First-principles data

Q: What does r2SCAN meta-GGA give for rhombohedral CaPt5As (R-3, #148)?
A: The states at the Fermi level per eV per atom of its element (Ca 3d) is 0.14, the states at the Fermi level per eV per atom of its element (Pt 5d) is 0.57, the states at the Fermi level per eV per atom of its element (As 4s) is 0.057 and the states at the Fermi level per eV per atom of its element (As 4p) is 0.31.

Task: estimate the r2SCAN meta-GGA result for h-MgO.
Answer: highest polar longitudinal frequency 718 cm-1
In experiments on MgO (NaCl type, Fm-3m), the zone-centre LO phonon is 718 cm⁻¹.

Task: estimate the HSE06 hybrid DFT result for monoclinic Ag3Au3H4F2 (Cm, #8).
Answer: calculated band gap 1.09 eV

Q: What does r2SCAN+rVV10 give for the TaAs(001)/W5Si3(100) interface?
A: The shortest distance across is 2.61 Å.

Task: estimate the r2SCAN+rVV10 result for monoclinic CsRb2BiCl6 (P2_1/c, #14).
Answer: energy above hull 35 meV/atom, cohesive energy 3.20 eV/atom, density 3.44 g/cm³ and formation energy with spin-orbit coupling -1.869 eV/atom

Q: What does r2SCAN+rVV10 give for the (310) monoclinic Tl2PbZrSe4 surface (C2/c, #15)?
A: The surface energy is 0.43 J/m².

Task: estimate the SOGGA result for the (010) monoclinic Ti5V3C2N2 surface (Cm, #8) (film 10.2 angstroms in thickness).
Answer: density of states within about 0.2 eV of the Fermi level 0.733 states/eV per atom and spin polarisation near the Fermi level 3.67 %

Task: estimate the r2SCAN+rVV10 result for monoclinic Pd(SO4)2 (C2/m, #12) (300 K).
Answer: cubic forces at classical thermal displacements percent of harmonic 13